compound & space group & theory & result \\
\hline
Ca$_{3}$Ni$_{2}$P$_{3}$ & Cmcm & r2SCAN & calcium 3d density of states at the Fermi energy per eV per calcium atom 0.14; nickel 3d density of states at the Fermi energy per eV per nickel atom 0.52; phosphorus 3p density of states at the Fermi energy per eV per phosphorus atom 0.25 \\
ZrTi$_{2}$SnC & P4/mmm & r2SCAN & zirconium 4d density of states at the Fermi energy per eV per zirconium atom 0.36; titanium 3d density of states at the Fermi energy per eV per titanium atom 0.60; tin 5s density of states at the Fermi energy per eV per tin atom 0.004; tin 5p density of states at the Fermi energy per eV per tin atom 0.065; carbon 2p density of states at the Fermi energy per eV per carbon atom 0.054 \\